Computed values

Calculations on trigonal Ba3CaRu2O9 [P-3m1] with r²SCAN yield a net magnetic moment μ of 0.0 μB per atom.